{"formula": "monoclinic Pt₃Si₄", "sg": "C2/m, No. 12", "xc": "r²SCAN", "total magnetic moment per formula unit [μB]": 0.00}